{"compound": "hexagonal He", "space_group": "P6₃/mmc", "method": "HSE06+D3", "theoretical electronic band gap [eV]": 19.91}
{"compound": "triclinic Bi₂ZnF₁₂", "space_group": "P-1", "method": "HSE06", "theoretical electronic band gap [eV]": 4.30}
{"compound": "monoclinic CuAuTe", "space_group": "C2/m", "method": "HSE06", "theoretical electronic band gap [eV]": 0.00}
{"compound": "chalcopyrite AgAlTe₂ (101)/tetragonal LaCuOS (102) heterojunction, coincidence cell 2", "method": "r2SCAN+rVV10 with HSE06 band edges", "valence band step from LaCuOS to AgAlTe₂ [eV]": -0.427, "conduction band step from LaCuOS to AgAlTe₂ [eV]": -1.32}
{"compound": "tetragonal ordered Ge₀.₇₅Si₀.₂₅", "space_group": "P-4m2", "method": "HSE06", "theoretical direct band gap [eV]": 1.18, "theoretical band gap in the presence of spin-orbit coupling [eV]": 0.83}
{"compound": "Pt2S3", "space_group": "R-3m", "method": "r2SCAN+rVV10", "enthalpy of formation [eV per atom]": -0.40}
{"compound": "monoclinic Na₄MgSi₂Se₆", "space_group": "C2", "system": "p-type transport", "method": "r2SCAN + spin-orbit coupling", "S (900 K, doping 1e+18 cm⁻³) [uV/K]": 769, "S (900 K, doping 1e+19 cm⁻³) [uV/K]": 570, "S (900 K, doping 1e+20 cm⁻³) [uV/K]": 372, "S (900 K, doping 1e+21 cm⁻³) [uV/K]": 175}
{"compound": "NbAl", "space_group": "Fd-3m", "system": "on the lattice of WAl", "method": "HSE06", "lowest zone-centre optic mode frequency (negative when imaginary) [1/cm]": 243.7}